First-principles data

[r2SCAN] C1 Nb2 Pt1 (P63/mmc, hexagonal): magnetization M = 0.00 μB/atom
[r²SCAN+rVV10] Lu1 O4 Tm1 (P-1, triclinic) (remark: 4f moments left out): magnetization M = 0.00 μB/atom